Ca₂RuZn₂ (Immm) | r²SCAN | reflectance (450 nm): 57 % | reflectance (550 nm): 55 % | reflectance (633 nm): 54 % | reflectance (650 nm): 55 %
GaPtY₂ (P2₁/m) | r²SCAN | reflectance (450 nm): 42 % | reflectance (550 nm): 55 % | reflectance (633 nm): 58 % | reflectance (650 nm): 58 %
Ag₃Al₂Zn (Pmmn) | r²SCAN | reflectance (450 nm): 68 % | reflectance (550 nm): 69 % | reflectance (633 nm): 68 % | reflectance (650 nm): 67 %
Mn3FeN (Pm-3m) | r²SCAN | reflectance (450 nm): 49 % | reflectance (550 nm): 48 % | reflectance (633 nm): 49 % | reflectance (650 nm): 48 %